[PBEsol+DMFT] NiGe [#129], -4.5% biaxial strain in the (110) plane: long-time d-shell moment in the paramagnet (maximum over sites) = 0.040 μ_B, maximum equal-time d-shell moment = 0.967 μ_B, mass enhancement m*/m = 1.149
[PBEsol+DMFT] WC-type RuB, at 6 GPa: long-time d-shell moment in the paramagnet (maximum over sites) = 0.014 μ_B, maximum equal-time d-shell moment = 1.504 μ_B, mass enhancement m*/m = 1.123
[PBEsol+DMFT] CoAg4Cu3 [#156], -1.5% biaxial strain in the (10-10) plane: long-time d-shell moment in the paramagnet (maximum over sites) = 1.611 μ_B, maximum equal-time d-shell moment = 1.841 μ_B
[PBEsol+DMFT] TaCoNiGa [#216]: long-time d-shell moment in the paramagnet (maximum over sites) = 0.367 μ_B, maximum equal-time d-shell moment = 1.445 μ_B, mass enhancement m*/m = 1.406
[PBEsol+DMFT] TiMnFePt [#47], +2.4% uniaxial strain along [001]: long-time d-shell moment in the paramagnet (maximum over sites) = 3.278 μ_B, maximum equal-time d-shell moment = 3.496 μ_B
[PBEsol+DMFT] FeCr2S4 [#12], -0.8% biaxial strain in the (001) plane: long-time d-shell moment in the paramagnet (maximum over sites) = 0.705 μ_B, maximum equal-time d-shell moment = 2.093 μ_B, mass enhancement m*/m = 1.743
[PBEsol+DMFT] Fe3Ga2 [#166], (10-11) surface plane, 6.7 Å film: long-time d-shell moment in the paramagnet (maximum over sites) = 2.438 μ_B, maximum equal-time d-shell moment = 2.693 μ_B
[PBEsol+DMFT] Ni3Co4Ag [#8]: long-time d-shell moment in the paramagnet (maximum over sites) = 0.974 μ_B, maximum equal-time d-shell moment = 1.667 μ_B, mass enhancement m*/m = 2.423
[PBEsol+DMFT] ZrVMo2N4 [#10], P2/m order with 67% unlike pairs: long-time d-shell moment in the paramagnet (maximum over sites) = 0.291 μ_B, maximum equal-time d-shell moment = 1.734 μ_B, mass enhancement m*/m = 1.253
[PBEsol+DMFT] CsFe2P2 [I4/mmm]: long-time d-shell moment in the paramagnet (maximum over sites) = 0.346 μ_B, maximum equal-time d-shell moment = 1.730 μ_B, mass enhancement m*/m = 1.448
[PBEsol+DMFT] LaFeNb2O7Cl [#123]: long-time d-shell moment in the paramagnet (maximum over sites) = 3.836 μ_B, maximum equal-time d-shell moment = 3.863 μ_B
[PBEsol+DMFT] BaMnAs2O8 [C2/m], (100) surface, 4.0 Å film (remark: not the ground state): long-time d-shell moment in the paramagnet (maximum over sites) = 1.149 μ_B, maximum equal-time d-shell moment = 1.970 μ_B
[PBEsol+DMFT] VAu4 [#12], +3% biaxial strain in the (100) plane, other dimensions held: long-time d-shell moment in the paramagnet (maximum over sites) = 3.016 μ_B, maximum equal-time d-shell moment = 3.258 μ_B
[PBEsol+DMFT] VCoGe [Pnma]: long-time d-shell moment in the paramagnet (maximum over sites) = 0.388 μ_B, maximum equal-time d-shell moment = 1.956 μ_B, mass enhancement m*/m = 1.454
[PBEsol+DMFT] B27 TiSi: long-time d-shell moment in the paramagnet (maximum over sites) = 0.105 μ_B, maximum equal-time d-shell moment = 1.637 μ_B, mass enhancement m*/m = 1.139
[PBEsol+DMFT] TiVFeCo [#216], +0.8% biaxial strain in the (001) plane: long-time d-shell moment in the paramagnet (maximum over sites) = 0.705 μ_B, maximum equal-time d-shell moment = 1.962 μ_B, mass enhancement m*/m = 1.965
[PBEsol+DMFT] YFe2Ga2C [#123]: long-time d-shell moment in the paramagnet (maximum over sites) = 0.451 μ_B, maximum equal-time d-shell moment = 1.787 μ_B
[PBEsol+DMFT] Ca2AlCrF10 [#2], at 6 GPa: long-time d-shell moment in the paramagnet (maximum over sites) = 2.932 μ_B, maximum equal-time d-shell moment = 3.014 μ_B
[PBEsol+DMFT] LaNi2As2 [#164]: long-time d-shell moment in the paramagnet (maximum over sites) = 0.088 μ_B, maximum equal-time d-shell moment = 1.029 μ_B, mass enhancement m*/m = 1.283
[PBEsol+DMFT] LiNbO3-type MgTiO3 [#161]: long-time d-shell moment in the paramagnet (maximum over sites) = 0.010 μ_B, maximum equal-time d-shell moment = 1.173 μ_B